First-principles data

formula & space group & theory & result \\
\hline
SO₂F₂ & P4₁2₁2, No. 92 & r2SCAN+rVV10 & volume of the unit cell (20 atoms) 283.0 Å³ \\
ferroelectric LiTaO3 & R3c & DFT-PBE & unit-cell volume (hexagonal axes, 30 atoms) 325.0 Å³; volume per atom 10.83 Å³ \\
SrCdSi & P6₃/mmc, No. 194 & DFT-PBEsol & unit cell volume 153.2 Å³; number of atoms in the cell 6 \\
CaZr(PO₄)₂ & I-4m2, No. 119 & DFT-r2SCAN & conventional cell volume (24 atoms) 269.8 Å³ \\
NbNi & P4/mmm, No. 123 & DFT-PBEsol & unit cell volume 27.50 Å³; number of atoms in the cell 2 \\
AgInGa4Te2S2Se4 & P2 & r2SCAN+D4 & unit cell volume (14 atoms) 364.2 Å³ \\
Lu₂BeC₂ & I4/mmm, No. 139 & DFT-r2SCAN & unit cell volume 142.5 Å³; number of formula units Z 2 \\
W₁₀AgAu & C2/m, No. 12 & DFT-PBEsol & volume of the unit cell 381.4 Å³; number of atoms in the cell 24 \\